At the r2SCAN meta-GGA level, Fe3RuIr4 [Pmma] shows a 3d-projected electron count per Fe site in the occupied bands of 6.5, an occupied Fe 3d band center relative to the Fermi level of -3.48 eV, a 4d-projected electron count per Ru site in the occupied bands of 7.2, an occupied Ru 4d band center relative to the Fermi level of -3.22 eV, a 5d-projected electron count per Ir site in the occupied bands of 8.0 and an occupied Ir 5d band center relative to the Fermi level of -3.51 eV. At the r2SCAN+rVV10 level, Na3BaSr2As2P [Amm2] shows a 3p-projected electron count per P site in the occupied bands of 4.8 and a DOS-weighted average of E − E_VBM over occupied P 3p states of -1.20 eV. At the r2SCAN meta-GGA level, LiCe2O2S2 [C2/m] shows a 5d-projected electron count per Ce site in the occupied bands of 1.4, an occupied Ce 5d band center relative to the Fermi level of -3.96 eV, a 4f-projected electron count per Ce site in the occupied bands of 1.0, an occupied Ce 4f band center relative to the Fermi level of -1.39 eV, a 2p-projected electron count per O site in the occupied bands of 4.7 and an occupied O 2p band center relative to the Fermi level of -4.19 eV. According to r2SCAN meta-GGA, KLiP2O6 [C2/c] has a 3p-projected electron count per K site in the occupied bands of 6.0, a DOS-weighted average of E − E_VBM over occupied K 3p states of -10.64 eV, a 3p-projected electron count per P site in the occupied bands of 1.2, a DOS-weighted average of E − E_VBM over occupied P 3p states of -5.29 eV, a 2p-projected electron count per O site in the occupied bands of 5.1 and a DOS-weighted average of E − E_VBM over occupied O 2p states of -2.56 eV. At the r2SCAN meta-GGA level, UCo4Sn [F-43m] shows a 6d-projected electron count per U site in the occupied bands of 3.5, an occupied U 6d band center relative to the Fermi level of -3.32 eV, a 5f-projected electron count per U site in the occupied bands of 2.9, an occupied U 5f band center relative to the Fermi level of -0.89 eV, a 3d-projected electron count per Co site in the occupied bands of 7.7 and an occupied Co 3d band center relative to the Fermi level of -2.37 eV. According to r2SCAN meta-GGA, Mn2CoGaC [P4/mmm] has a 4p-projected electron count per Ga site in the occupied bands of 2.7, an occupied Ga 4p band center relative to the Fermi level of -3.59 eV, a 2p-projected electron count per C site in the occupied bands of 3.5 and an occupied C 2p band center relative to the Fermi level of -5.32 eV. At the r2SCAN+U level, BiScCr2O6 [R3] shows a 3d-projected electron count per Cr site in the occupied bands of 4.1, a DOS-weighted average of E − E_VBM over occupied Cr 3d states of -2.53 eV, a 2p-projected electron count per O site in the occupied bands of 5.0 and a DOS-weighted average of E − E_VBM over occupied O 2p states of -3.58 eV. At the r2SCAN meta-GGA level, SrCo4Sb12 [Im-3] shows a 3d-projected electron count per Co site in the occupied bands of 8.0, an occupied Co 3d band center relative to the Fermi level of -2.15 eV, a 5s-projected electron count per Sb site in the occupied bands of 1.7, an occupied Sb 5s band center relative to the Fermi level of -9.82 eV, a 5p-projected electron count per Sb site in the occupied bands of 3.4 and an occupied Sb 5p band center relative to the Fermi level of -3.68 eV. According to r2SCAN meta-GGA, Ca2CuGe3 [Fmmm] has a 3d-projected electron count per Cu site in the occupied bands of 9.8, an occupied Cu 3d band center relative to the Fermi level of -3.49 eV, a 4s-projected electron count per Ge site in the occupied bands of 1.5, an occupied Ge 4s band center relative to the Fermi level of -9.03 eV, a 4p-projected electron count per Ge site in the occupied bands of 3.5 and an occupied Ge 4p band center relative to the Fermi level of -2.95 eV. At the r2SCAN+rVV10 level, BN [Fmm2] shows a 2p-projected electron count per B site in the occupied bands of 1.3, a DOS-weighted average of E − E_VBM over occupied B 2p states of -4.50 eV, a 2p-projected electron count per N site in the occupied bands of 4.2 and a DOS-weighted average of E − E_VBM over occupied N 2p states of -4.46 eV. At the r2SCAN meta-GGA level, Ra2CeO4 [Pbam] shows a 5d-projected electron count per Ce site in the occupied bands of 1.5, a DOS-weighted average of E − E_VBM over occupied Ce 5d states of -1.77 eV, a 4f-projected electron count per Ce site in the occupied bands of 0.9, a DOS-weighted average of E − E_VBM over occupied Ce 4f states of -0.62 eV, a 2p-projected electron count per O site in the occupied bands of 5.0 and a DOS-weighted average of E − E_VBM over occupied O 2p states of -1.10 eV. At the r2SCAN+rVV10 level, AuF [Pnma] shows a 5d-projected electron count per Au site in the occupied bands of 9.4, an occupied Au 5d band center relative to the Fermi level of -3.85 eV, a 2p-projected electron count per F site in the occupied bands of 5.6 and an occupied F 2p band center relative to the Fermi level of -4.66 eV. According to r2SCAN+rVV10, C10H12F6FeN4O6S2 [P-1] has a 2p-projected electron count per N site in the occupied bands of 3.6, a DOS-weighted average of E − E_VBM over occupied N 2p states of -5.49 eV, a 1s-projected electron count per H site in the occupied bands of 0.6, a DOS-weighted average of E − E_VBM over occupied H 1s states of -7.05 eV, a 3p-projected electron count per S site in the occupied bands of 1.2 and a DOS-weighted average of E − E_VBM over occupied S 3p states of -7.96 eV. At the r2SCAN+U level, PbCuF6 [P-1] shows a 2p-projected electron count per F site in the occupied bands of 5.6 and a DOS-weighted average of E − E_VBM over occupied F 2p states of -2.77 eV. At the r2SCAN meta-GGA level, CaPbGeO5 [C2/c] shows a 4p-projected electron count per Ge site in the occupied bands of 1.0, a DOS-weighted average of E − E_VBM over occupied Ge 4p states of -3.45 eV, a 2p-projected electron count per O site in the occupied bands of 5.0 and a DOS-weighted average of E − E_VBM over occupied O 2p states of -1.84 eV. According to r2SCAN+rVV10, CsCdHSe2 [Cmme] has a 4p-projected electron count per Se site in the occupied bands of 5.0 and a DOS-weighted average of E − E_VBM over occupied Se 4p states of -1.64 eV. According to r2SCAN+U, NiGe(BO3)2 [R-3] has a 2p-projected electron count per B site in the occupied bands of 1.0, a DOS-weighted average of E − E_VBM over occupied B 2p states of -4.97 eV, a 2p-projected electron count per O site in the occupied bands of 5.0 and a DOS-weighted average of E − E_VBM over occupied O 2p states of -3.30 eV. According to r2SCAN meta-GGA, CaZnSi2O6 [C2/c] has a 3d-projected electron count per Zn site in the occupied bands of 9.9, a DOS-weighted average of E − E_VBM over occupied Zn 3d states of -3.93 eV, a 3p-projected electron count per Si site in the occupied bands of 0.9, a DOS-weighted average of E − E_VBM over occupied Si 3p states of -4.14 eV, a 2p-projected electron count per O site in the occupied bands of 5.3 and a DOS-weighted average of E − E_VBM over occupied O 2p states of -2.36 eV. At the r2SCAN meta-GGA level, CuCrVS4 [Imma] shows a 3d-projected electron count per Cu site in the occupied bands of 9.6, an occupied Cu 3d band center relative to the Fermi level of -2.35 eV, a 3d-projected electron count per Cr site in the occupied bands of 4.7, an occupied Cr 3d band center relative to the Fermi level of -2.29 eV, a 3d-projected electron count per V site in the occupied bands of 3.6 and an occupied V 3d band center relative to the Fermi level of -2.21 eV. At the r2SCAN+rVV10 level, C6H16N2S4W [P-1] shows a 2p-projected electron count per N site in the occupied bands of 3.9, a DOS-weighted average of E − E_VBM over occupied N 2p states of -8.30 eV, a 1s-projected electron count per H site in the occupied bands of 0.6, a DOS-weighted average of E − E_VBM over occupied H 1s states of -6.28 eV, a 5d-projected electron count per W site in the occupied bands of 4.6 and a DOS-weighted average of E − E_VBM over occupied W 5d states of -2.84 eV. According to r2SCAN meta-GGA, LaPd2Au3 [Imm2] has a 5d-projected electron count per Au site in the occupied bands of 9.7 and an occupied Au 5d band center relative to the Fermi level of -4.56 eV. At the r2SCAN meta-GGA level, MoRh3Pt12 [P4/mmm] shows a 4d-projected electron count per Mo site in the occupied bands of 5.1, an occupied Mo 4d band center relative to the Fermi level of -3.53 eV, a 4d-projected electron count per Rh site in the occupied bands of 8.2, an occupied Rh 4d band center relative to the Fermi level of -2.49 eV, a 5d-projected electron count per Pt site in the occupied bands of 8.9 and an occupied Pt 5d band center relative to the Fermi level of -3.75 eV. At the r2SCAN meta-GGA level, Y5Ru2 [C2/c] shows a 4d-projected electron count per Y site in the occupied bands of 1.9, an occupied Y 4d band center relative to the Fermi level of -1.72 eV, a 4d-projected electron count per Ru site in the occupied bands of 7.6 and an occupied Ru 4d band center relative to the Fermi level of -1.98 eV. According to r2SCAN meta-GGA, K3Ag2PbF9 [P-3m1] has a 6p-projected electron count per Pb site in the occupied bands of 0.7, an occupied Pb 6p band center relative to the Fermi level of -5.53 eV, a 2p-projected electron count per F site in the occupied bands of 5.7 and an occupied F 2p band center relative to the Fermi level of -4.25 eV. At the r2SCAN meta-GGA level, Ca3Rh8B6 [Fmmm] shows a 4d-projected electron count per Rh site in the occupied bands of 8.3, an occupied Rh 4d band center relative to the Fermi level of -3.20 eV, a 2p-projected electron count per B site in the occupied bands of 2.4 and an occupied B 2p band center relative to the Fermi level of -4.06 eV. According to r2SCAN meta-GGA, Nb3InB2 [P63/mmc] has a 2p-projected electron count per B site in the occupied bands of 2.4 and an occupied B 2p band center relative to the Fermi level of -2.78 eV. At the r2SCAN+rVV10 level, C11H16N2O2S [P-1] shows a 2p-projected electron count per C site in the occupied bands of 2.9, a DOS-weighted average of E − E_VBM over occupied C 2p states of -5.41 eV, a 1s-projected electron count per H site in the occupied bands of 0.7, a DOS-weighted average of E − E_VBM over occupied H 1s states of -5.76 eV, a 2p-projected electron count per O site in the occupied bands of 4.8 and a DOS-weighted average of E − E_VBM over occupied O 2p states of -4.07 eV. According to r2SCAN meta-GGA, AuGeTe [Pca21] has a 5s-projected electron count per Te site in the occupied bands of 1.9, an occupied Te 5s band center relative to the Fermi level of -11.65 eV, a 5p-projected electron count per Te site in the occupied bands of 4.2 and an occupied Te 5p band center relative to the Fermi level of -3.33 eV. According to r2SCAN+rVV10, CsCu2TaSe4 [Ama2] has a 5p-projected electron count per Cs site in the occupied bands of 6.0, a DOS-weighted average of E − E_VBM over occupied Cs 5p states of -8.33 eV, a 3d-projected electron count per Cu site in the occupied bands of 9.7, a DOS-weighted average of E − E_VBM over occupied Cu 3d states of -2.12 eV, a 5d-projected electron count per Ta site in the occupied bands of 3.9 and a 4p-projected electron count per Se site in the occupied bands of 4.7. According to r2SCAN+rVV10, Pd2RhTe6 [C2/m] has a 5p-projected electron count per Te site in the occupied bands of 4.1 and an occupied Te 5p band center relative to the Fermi level of -3.78 eV. At the r2SCAN+rVV10 level, C6H6CdN4 [P-1] shows a 1s-projected electron count per H site in the occupied bands of 0.7 and a DOS-weighted average of E − E_VBM over occupied H 1s states of -5.75 eV. At the r2SCAN meta-GGA level, BaSrSi4O4N4 [P1] shows a 2p-projected electron count per N site in the occupied bands of 4.6 and a DOS-weighted average of E − E_VBM over occupied N 2p states of -3.50 eV.